With PET-MAD, harmonic, at constant volume, on a structure that the potential relaxed and DFT didn't, we obtain for Cu5Si2 (C2/m) a lattice specific heat C_v at 298 K (harmonic phonons, ML potential) of 161.0 J/(mol K).
Calculations on Nb6Si (C2/m) with a learned potential, harmonic, at constant volume, on a structure that the potential relaxed and DFT didn't yield a lattice specific heat C_v at 298 K (harmonic phonons, ML potential) of 160.3 J/(mol K).
Calculations on GaAuCaO4 (P2_1/c) with PET-MAD, harmonic, at constant volume, on a structure that the potential relaxed and DFT didn't yield a lattice specific heat C_v at 298 K (harmonic phonons, ML potential) of 135.8 J/(mol K).
Calculations on SiP2O7 (silicon diphosphate) (C2/c) with a learned potential, harmonic, at constant volume, without any electrons' part, on a structure that the potential relaxed and DFT didn't yield a lattice specific heat C_v at 298 K (harmonic phonons, ML potential) of 139 J/(mol K).
Calculations on ZrNiMgO4 (P2) with PET-OMat, harmonic, at constant volume, on a structure that the potential relaxed and DFT didn't yield a lattice specific heat C_v at 298 K (harmonic phonons, ML potential) of 137.9 J/(mol K).
Calculations on WSc3N5 (P2_1/m) with PET-MAD, harmonic, at constant volume, on a structure that the potential relaxed and DFT didn't yield a lattice specific heat C_v at 298 K (harmonic phonons, ML potential) of 164.7 J/(mol K).
With PET-OMat, harmonic, at constant volume, on a structure that the potential relaxed and DFT didn't, we obtain for CoBa4S5 (Pmc2_1) a lattice specific heat C_v at 298 K (harmonic phonons, ML potential) of 239 J/(mol K).
Calculations on ordered GaSb0.5P0.5 (I-42d) with a learned potential, harmonic, at constant volume, without any electrons' part, on a structure that the potential relaxed and DFT didn't yield a lattice specific heat C_v at 298 K (harmonic phonons, ML potential) of 45.4 J/(mol K).
Calculations on Mo3V3Si2 (R32) with a learned potential, harmonic, at constant volume, on a structure that the potential relaxed and DFT didn't yield a lattice specific heat C_v at 298 K (harmonic phonons, ML potential) of 175.2 J/(mol K).
With PET-MAD, harmonic, at constant volume, on a structure that the potential relaxed and DFT didn't, we obtain for SrAgAl (Pmma) a lattice specific heat C_v at 298 K (harmonic phonons, ML potential) of 72.0 J/(mol K).
Calculations on InRbTe (Cmcm) with a learned potential, harmonic, at constant volume, without any electrons' part, on a structure that the potential relaxed and DFT didn't yield a lattice specific heat C_v at 298 K (harmonic phonons, ML potential) of 73.5 J/(mol K).
Calculations on CaCSbF (Pm) with PET-MAD, harmonic, at constant volume, on a structure that the potential relaxed and DFT didn't yield a lattice specific heat C_v at 298 K (harmonic phonons, ML potential) of 78.4 J/(mol K).
With PET-MAD, harmonic, at constant volume, on a structure that the potential relaxed and DFT didn't, we obtain for In3BiTe6 (P2_1/m) a lattice specific heat C_v at 298 K (harmonic phonons, ML potential) of 244 J/(mol K).
Calculations on AlSc2BiTe5 (Pm) with PET-MAD, harmonic, at constant volume, on a structure that the potential relaxed and DFT didn't yield a lattice specific heat C_v at 298 K (harmonic phonons, ML potential) of 215.1 J/(mol K).
With PET-MAD, harmonic, at constant volume, on a structure that the potential relaxed and DFT didn't, we obtain for TiZr2N4 (C2/m) a lattice specific heat C_v at 298 K (harmonic phonons, ML potential) of 128.8 J/(mol K).
With PET-MAD, harmonic, at constant volume, on a structure that the potential relaxed and DFT didn't, we obtain for Pb7C2 (P2_1/m) a lattice specific heat C_v at 298 K (harmonic phonons, ML potential) of 190.8 J/(mol K).
Calculations on (NO)(PF6) (nitrosyl hexafluorophosphate) (P1) with a learned potential, harmonic, at constant volume, on a structure that the potential relaxed and DFT didn't yield a lattice specific heat C_v at 298 K (harmonic phonons, ML potential) of 158.4 J/(mol K).
Calculations on Be2LiNa2KF8 (P-3) (element: Na) with a learned potential, harmonic, at constant volume, on a structure that the potential relaxed and DFT didn't yield a lattice specific heat C_v at 298 K (harmonic phonons, ML potential) of 274 J/(mol K).
With PET-MAD, harmonic, at constant volume, on a structure that the potential relaxed and DFT didn't, we obtain for MoSiO5 (P4/n) a lattice specific heat C_v at 298 K (harmonic phonons, ML potential) of 118.3 J/(mol K).
Calculations on PtRb2As2 (Cmcm) with a learned potential, harmonic, at constant volume, on a structure that the potential relaxed and DFT didn't yield a lattice specific heat C_v at 298 K (harmonic phonons, ML potential) of 121.0 J/(mol K).
Calculations on InGaAl2Bi3As (Cm) with a learned potential, harmonic, at constant volume, without any electrons' part, on a structure that the potential relaxed and DFT didn't yield a lattice specific heat C_v at 298 K (harmonic phonons, ML potential) of 188.0 J/(mol K).
With a learned potential, harmonic, at constant volume, on a structure that the potential relaxed and DFT didn't, we obtain for KSbTeSe (P2_1/m) a lattice specific heat C_v at 298 K (harmonic phonons, ML potential) of 96.8 J/(mol K).
With a learned potential, harmonic, at constant volume, without any electrons' part, on a structure that the potential relaxed and DFT didn't, we obtain for Au3Mg2Sc (P-3m1) a lattice specific heat C_v at 298 K (harmonic phonons, ML potential) of 142.2 J/(mol K).
With PET-MAD, harmonic, at constant volume, on a structure that the potential relaxed and DFT didn't, we obtain for Ge5Te3 (Cmcm) a lattice specific heat C_v at 298 K (harmonic phonons, ML potential) of 188.8 J/(mol K).